DFT-r2SCAN gives F on O's site next to Si on Ge's site in alpha-quartz GeO2 (P3121) (remark: F_O–Si_Ge(-1) has rearranged away from the named sites) a transition level above valence band (+1/-1) of 3.53 eV.
r²SCAN+rVV10 with HSE06 band edges gives a S self-interstitial (S_i) in ordered ZrSe0.5S1.5 (C2/m) (remark: further charges may be stable) a transition level above valence band (0/-2) of 1.09 eV and a transition level below conduction band (0/-2) of 0.25 eV.